Simulation summary

r²SCAN+rVV10 run on VNi3Se4 (space group P-43m, No. 215), substitutional Mn on the vanadium site (Mn_V), 1-in-4 replacement finished: spin polarisation of the electronic states near the Fermi level = -13.22 %, M_tot per cell = 4.286 μ_B, maximum site-projected spin moment = 3.068 μ_B
DFT-LDA run on L12-ordered NiPt3 (remark: doubtful) finished: spin polarisation of the electronic states near the Fermi level = -38.61 %
GGA-PBEsol run on Mg2EuAs2 (space group P-3m1, No. 164) finished: spin polarisation of the electronic states near the Fermi level = 98.54 %, maximum site-projected spin moment = 6.817 μ_B
optB88-vdW run on CoPtNi2 (space group I4/mmm, No. 139), (100) surface, 5.4 Å thick film finished: spin polarisation of the electronic states near the Fermi level = -71.64 %, maximum site-projected spin moment = 1.914 μ_B
r2SCAN meta-GGA run on Ir2O2F3, (001) film, about 11 Å thick (on the ordered crystal's own axes), with Br for the outermost F finished: spin polarisation of the electronic states near the Fermi level = -10.41 %, maximum site-projected spin moment = 0.970 μ_B
GGA-PBEsol run on Pd2Mn (space group Pnma, No. 62) (remark: not the ground state) finished: spin polarisation of the electronic states near the Fermi level = 19.04 %, maximum site-projected spin moment = 3.822 μ_B [observed: ordered moment = 4 μB (orthorhombic, powder, for Mn, sample with 32 at% Mn, neutron diffraction)]